Computed values

Q: What does r2SCAN+rVV10 give for LuAlCl6 (space group C2/c)?
A: The conventional cell volume is 963.5 Å³ and the number of atoms in the cell is 32.

Task: estimate the HSE06 hybrid DFT result for TaAg2Al3 (space group P4mm).
Answer: unit-cell volume 100.2 Å³ and number of formula units Z 1

Task: estimate the BEEF-vdW result for Hf3Al2B4 (space group R32).
Answer: cell volume (hexagonal axes, 27 atoms) 337.3 Å³ and volume per atom 12.49 Å³

Task: estimate the rVV10 result for GaN (space group P63/mmc).
Answer: unit cell volume (Z = 2) 63.96 Å³

Q: What does r2SCAN+rVV10 give for Sr2MnSnO6 (space group I4/m)?
A: The conventional cell volume is 239.4 Å³ and the number of formula units Z is 2.

Task: estimate the PET-OMat-S (machine-learned potential) result for tungsten dinitride (WN2) (space group Fm-3m).
Answer: conventional cell volume (Z = 4) 120.9 Å³

Q: What does DFT (PBEsol) give for LaY2O4I (space group P4/mmm)?
A: The unit cell volume is 148.2 Å³, the number of formula units Z is 1 and the volume per atom is 18.52 Å³.

Task: estimate the r2SCAN meta-GGA result for HfSc2Pt2Ag3 (space group Amm2).
Answer: cell volume V (Z = 2) 301.8 Å³

Q: What does r2SCANh give for bismuth sodium titanate (NaBiTi2O6) (space group R3)?
A: The unit cell volume (hexagonal axes) is 349.5 Å³ and the number of formula units Z is 3.

Task: estimate the r2SCAN meta-GGA result for Mn3MoN4 (space group P63/mmc).
Answer: cell volume (16 atoms) 153.6 Å³

Q: What does r2SCAN meta-GGA give for Zr3WN6 (space group Iba2)?
A: The cell volume V (Z = 8) is 1014 Å³.

Task: estimate the r2SCAN meta-GGA result for lutetium oxyselenide (Lu2O2Se) (space group P-3m1).
Answer: volume of the conventional unit cell 81.01 Å³ and number of formula units Z 1

Q: What does r2SCAN+rVV10 give for NaAgPuCl6 (space group P-31c)?
A: The unit cell volume (18 atoms) is 465.7 Å³ and the volume per atom is 25.87 Å³.

Task: estimate the r2SCAN+rVV10 result for CsInI2 (space group P21/c).
Answer: cell volume V 728.5 Å³ and number of formula units Z 4

Task: estimate the PET-OMat-S (machine-learned potential) result for CrSnS4 (space group Cmmm).
Answer: conventional cell volume 249.2 Å³ and number of atoms in the cell 12

Task: estimate the r2SCAN meta-GGA result for RbSc(SO4)2 (space group P-3m1).
Answer: unit-cell volume (12 atoms) 191.3 Å³ and volume per atom 15.94 Å³